Simulation summary

HSE06+D3 gives monoclinic NbO2I (space group P21/m) a total spin moment of 0.00 μB/formula unit. r2SCAN predicts that tetragonal Sc5TiAl4 (space group P4/mmm) has a total spin moment of 0.00 μB per formula unit.